First-principles data

We ran HSE06 on alpha-ThSi2-type LaSi2 (space group I41/amd) and found that its unit cell volume is 260.0 Å³ and its number of atoms in the cell is 12. We ran EAM (force field) on NiCo (space group Pnma) and found that its volume of the unit cell is 88.35 Å³ and its number of formula units Z is 4. When Mg4CdCoO6 (space group P-3m1) is calculated with PBEsol, the unit cell volume is 118.5 Å³ and the number of formula units Z is 1. When MoSi2-type Al2Os is calculated with PBEsol, the cell volume (Z = 2) is 82.55 Å³.